First-principles data

| Crystal | Symmetry | Case | Method | Remark | Result | experimental value |
|---|---|---|---|---|---|---|
| Au4ZnSn | P2/m | - | DFT-r2SCAN | - | shear modulus 14.3 GPa; tensile modulus 41.1 GPa; Poisson's ratio σ 0.43; density 14.6 g/cc; incompressibility K 96.6 GPa; universal elastic anisotropy index 2.5 | - |
| B2 NiGa | Pm-3m | (111) surface, ending in half a plane of Ni over Ga | DFT-r2SCAN | - | vertical relaxation of surface nickel (negative towards the centre of the slab) -0.39 Å | - |
| orthorhombic Sn2Bi | Fmmm | 119Sn Mössbauer spectrum | r2SCAN+rVV10 | - | average isomer shift relative to CaSnO3 or SnO2 2.65 mm/s | - |
| trigonal CsLiRuF6 | P312 | - | DFT-r2SCAN | - | V_zz at the F nucleus 13.0 ×10²¹ V/m²; electric field gradient asymmetry η at the fluorine nucleus 0.25 | - |
| hexagonal Zr3Ti2Sn3 | P63/mcm | - | DFT-r2SCAN | - | single-crystal elastic constant C11 210 GPa; single-crystal elastic constant C12 113 GPa; single-crystal elastic constant C13 40.9 GPa; single-crystal elastic constant C33 240 GPa; single-crystal elastic constant C44 57.3 GPa | - |
| K2Tl2OsO6 | C2/m | - | DFT-r2SCAN | - | E_f -1.24 eV per atom | - |
| hexagonal MoS2 (molybdenum disulfide) | P-6m2 | - | r2SCAN+rVV10 | - | distance to the convex hull 8 meV/atom; E_coh 5.03 eV per atom; density 4.76 g/cc | MoS2 (2H, P63/mmc): density = 4.9 g/cm³; MoS2 (P63/mmc): cohesive energy = 5.13 eV per atom (heats of formation) |
| monoclinic Rb2Mg2TeO6 | C2/m | - | DFT-HSE06 | - | computed smallest direct gap 5.10 eV; computed band gap including spin-orbit coupling 4.81 eV; computed direct band gap with SOC 5.10 eV | - |
| monoclinic Hf2NiGe | P21/m | - | DFT-r2SCAN | - | σ_abs/V for a small spherical nanoparticle in water at λ = 400–700 nm 18 μm²/μm³; σ_abs/V for a small spherical nanoparticle in water at λ = 700–1350 nm 6.9 μm²/μm³ | - |
| an amorphous solid of 65.0% TeO2, 15.0% Li2O, 20.0% ZnO by moles | - | - | r2SCAN+rVV10 | a learned potential made the glass | density 5.00 g/cc | - |
| NaCaVO4 | Cmcm | at 300 K | DFT-r2SCAN | - | a-axis lattice thermal conductivity of a single 100 nm grain 2.2 W/(m·K); intragranular κ_lat along the b axis (grain size 100 nm) 2.0 W/(m·K); κ_L along c in a single 100 nm grain 3.1 W/(m·K) | - |
| rhombohedral KTlO2 | R-3m | tin atom occupying a thallium lattice site | DD-RSH-CAM | further charges may be stable | (+/0) donor level above the valence band 2.97 eV; (+/0) donor level below the conduction band 0.03 eV | - |